First-principles data

Q: What does r2SCAN and r2SCAN+rVV10 give for SrAg2SnSe3S (space group P1)?
A: The optical permittivity ε_opt is 7.30, the ε_ionic is 7.44, the refractive index n is 2.70, the birefringence is 0.368, the normal-incidence reflectance below the band gap is 0.211 and the electronic part of the polarisability (αel) is 33.3 Å³ per formula unit.